[PBE force theorem, mean field] Fe6GaAl (space group P4/mmm), transition: Curie: T_C (MFA, magnetic force theorem) = 1734 K